Calculated properties

At the N12 level, ZnInPTe (space group R3m) shows a volume of 26.5 Å³ per atom.
According to r2SCAN shifted to the HSE06 gap, SrAl2As2O7 (space group R32, no. 155) has a refractive index at 589 nm (across c) of 1.78 and a refractive index at 589 nm (along c) of 1.69.